Computed values

Compound & Symmetry & Case & Functional & Remark & Result & measured \\
\hline
HfTiC2 & R-3m & - & r²SCAN & - & bulk modulus 250 GPa & - \\
ZrPdIn$_2$ & Cmcm, #63 & - & r2SCAN+rVV10 & - & volume 20 Å³/atom & - \\
Ag$_2$MgSiS$_4$ & I$\bar{4}$, #82 & $\mathrm{Va_{Mg}}$, in the growth limit that most favours this defect & r2SCAN with HSE06 band edges & further charges may be stable & formation energy with Fermi level in mid gap 0.54 eV & - \\
Hf$_4$GaBi$_2$N$_2$(0001) surface & P6$_3$/mmc, #194 & - & r²SCAN & - & surface energy 0.1 J/m2 & - \\
ZnGeN2 & P21/c & - & r2SCAN shifted to the HSE06 gap & - & refractive index at 589 nm (at 19° from a) 2.28; refractive index at 589 nm (along b) 2.29; refractive index at 589 nm (at 20° from c) 2.30 & ZnGeN2 (Pna21): refractive index = 2.34 (film, at 632.8 nm, in the basal plane, TM guided mode, assumed to be n_y) \\
YRhAl$_4$Ge$_2$(11$\bar{2}$0) surface & R$\bar{3}$m, #166 & 10.2 Å thin film & HSEsol & - & work function 4.2 eV & - \\
Zr4AsSe5 & C2/m & +2.4% biaxial strain in the (001) plane & v2-sregTM & - & density of states within about 0.2 eV of the Fermi level 0.432 states/eV per atom & - \\
Cd$_4$PbTe$_5$ & R$\bar{3}$m, #166 & at 4.5 gigapascals & HSE06 & doubtful & density of states within about 0.2 eV of the Fermi level 0.142 states/eV per atom & - \\
Sr$_2$Au$_3$Ga$_4$Al & P$\bar{4}$m2, #115 & - & r²SCAN & - & colour CIELAB (L*) 83; colour CIELAB (a*) -6; colour CIELAB (b*) 7; colour CIELAB (C*) 10 & - \\
La$_4$Au$_3$Zn & Pmm2, #25 & - & r²SCAN & - & net moment 0.0 μB/atom & - \\
PdCo$_2$PtIn$_2$ & P3m1, #156 & - & r²SCAN & - & volume 16 Å³/atom & - \\
BAl$_4$AsSb$_4$ & Imm2, #44 & - & optPBE-vdW & - & calculated band gap 0.0 eV & - \\
NaLiIrF$_6$ & P$\bar{3}$1c, #163 & - & r²SCAN & - & mean Bader charge (Na) 0.92 e; mean Bader charge (Li) 0.92 e; mean Bader charge (Ir) 2.16 e; mean Bader charge (F) -0.67 e & - \\
NiAs-type IrSn & P63/mmc & - & r²SCAN & metallic, and in good metals electrons carry most of the heat & electronic thermal conductivity by Wiedemann Franz at 300 K 75 W/(m K); bulk over shear modulus 2.75; longitudinal sound speed 4.39 km/s; transverse sound speed 2.17 km/s; mean sound speed 2.44 km/s; Debye temperature 270 K; minimum lattice thermal conductivity 0.67 W/(m K) & - \\
CoIrTe4 & P2/m & - & r2SCAN+rVV10 & - & exfoliation energy 41.8 meV/Å²; exfoliation energy 179 meV/atom; layer states at Fermi level 0.55 per eV per atom; layer work function 5.13 eV; layer thickness between outermost nuclei 3.01 Å & - \\
ordered Mg$_{0.5}$Cd$_{0.5}$Te & R3m, #160 & $\mathrm{Va_{Mg}}$ & HSE06 & further charges may be stable & transition level above valence band (+2/0) 0.50 eV; transition level below conduction band (+2/0) 1.72 eV; transition level above valence band (0/-1) 0.69 eV; transition level below conduction band (0/-1) 1.53 eV; transition level above valence band (-1/-2) 0.78 eV; transition level below conduction band (-1/-2) 1.44 eV & - \\
Cs$_2$Zn$_2$PuTe$_4$ & C2/m, #12 & - & HSE06 & - & calculated band gap 0.0 eV & - \\
BiMnO3 & C2/c & at 300 K & r2SCAN+U & - & lattice thermal conductivity within one 100 nm grain (a) 2.1 W/(m K); lattice thermal conductivity within one 100 nm grain (b) 1.9 W/(m K); lattice thermal conductivity within one 100 nm grain (c) 1.9 W/(m K) & - \\
antiperovskite Rb$_3$AuO & - & - & HSE06 & - & calculated band gap 1.1 eV & - \\
C15 ScAl2 & Fd-3m & (111) surface, ending in Sc over Al & r²SCAN & - & work function 3.6 eV & - \\
Bi2Cu(SeO3)4 & P21/c & - & r2SCAN+U & - & energy above hull 0.0 meV/atom; density 5.67 g/cm³; formation energy with spin-orbit coupling -1.021 eV/atom & - \\
Pd$_3$CuBe$_2$ & P4/mmm, #123 & - & r²SCAN & - & colour CIELAB (L*) 81; colour CIELAB (a*) 3; colour CIELAB (b*) 3; colour CIELAB (C*) 4 & - \\
Sr$_5$InGe$_2$(1 1 2) surface & I4/mcm, #140 & outermost layer 2 Sr, subsurface Sr & r²SCAN & - & work function 2.2 eV & - \\
Mg$_{10}$PtBi$_4$ & I4/m, #87 & - & r2SCAN+rVV10 & - & volume 26 Å³/atom & - \\